Simulation summary

formula	space group	functional	result
Be2ThB2O7	Pmn21	HSE	unit cell volume 199.9 Å³; number of formula units Z 2; volume per atom 8.330 Å³
CoNiPd2	#10	SevenNet-0 (machine-learned potential)	unit cell volume (4 atoms) 53.68 Å³
ScRuPdSn	#216	r²SCAN	unit cell volume (Z = 4) 268.5 Å³
Na2ZnSnSeTe3	#8	vdW-DF2	unit cell volume 593.6 Å³; number of formula units Z 2
Cs2NbOF5	#107	r²SCAN+D3(BJ)-ATM	unit cell volume (Z = 2) 380.7 Å³; volume per atom 21.15 Å³
Hf6CNO	#149	r²SCAN	unit cell volume 139.9 Å³; number of formula units Z 1
RuIrCu2Al2	#42	r²SCAN-L	unit cell volume 329.4 Å³; number of formula units Z 4
magnesium metagermanate (MgGeO3)	#12	rigid-ion Morse (force field)	unit cell volume 221.6 Å³; number of atoms in the cell 20
Ba3NSe	C2/c	r²SCAN+rVV10	unit cell volume 1434 Å³; number of atoms in the cell 40
half-Heusler lithium zinc phosphide	-	PBEsol+D3	unit cell volume 179.3 Å³; number of formula units Z 4; volume per atom 14.94 Å³
Bi2ZnO6	P42/mnm	DFT-LDA	unit cell volume 224.3 Å³; number of atoms in the cell 18; volume per atom 12.46 Å³
K2TeSe2	#44	r²SCAN	unit cell volume (Z = 2) 317.4 Å³
LiRuSn4	#140	GGA-PBEsol	unit cell volume (Z = 4) 494.2 Å³
gamma-gallium selenide	-	r²SCAN+D3(BJ)	unit cell volume (hexagonal axes, 12 atoms) 293.8 Å³; volume per atom 24.49 Å³
Ru2CuAl2	I4mm	GGA-PBEsol	unit cell volume 129.6 Å³; number of formula units Z 2
Ti4C3As	#194	GGA-PBEsol	unit cell volume (16 atoms) 182.1 Å³